First-principles data

According to LAK, sodium tantalum niobium oxide (Na2TaNbO6) (Pmm2) has a cell volume (10 atoms) of 128.4 Å³ and a volume per atom of 12.84 Å³. At the PET-OMAD-S (machine-learned potential) level, nickel boride (Ni4B3) (Pnma) shows a unit-cell volume (28 atoms) of 228.3 Å³. According to r2SCAN, silver palladium sulfide (AgPd5S8) (F-43m) has a cell volume V (Z = 4) of 1044 Å³. At the SCAN level, intermetallic Ta2CrMn (P4/mmm) shows a unit cell volume (Z = 1) of 56.44 Å³ and a volume per atom of 14.11 Å³. At the PBEsol level, intermetallic Fe3MnPt3Ni (P2/m) shows a conventional cell volume of 104.2 Å³ and a number of atoms in the cell of 8. At the vdW-DF2 level, intermetallic Lu5Sn3 (P6_3/mcm) shows a volume of the conventional unit cell of 451.4 Å³, a number of atoms in the cell of 16 and a volume per atom of 28.21 Å³. At the optB88-vdW level, GeBi2Te4 (I-4m2) shows a unit cell volume of 494.1 Å³, a number of formula units Z of 2 and a volume per atom of 35.29 Å³. According to CHGNet 0.3.0 (machine-learned potential), hafnium titanium oxide (HfTi3O8) (P2/m) has a cell volume V of 134.1 Å³ and a number of formula units Z of 1. According to PBE, intermetallic CoFe (Cmmm) has a cell volume V of 45.81 Å³ and a number of atoms in the cell of 4. According to r2SCAN, La3Ag4P4O2 (I4/mmm) has a unit cell volume (26 atoms) of 498.4 Å³. According to r2SCAN, intermetallic Ni3Pt2 (Cmmm) has a volume of the unit cell (Z = 4) of 252.8 Å³ and a volume per atom of 12.64 Å³. According to BEEF-vdW, Sr4V2O4(Se2O5)(SeO3)4 (Fdd2) has a unit cell volume of 4314 Å³ and a number of atoms in the cell of 264.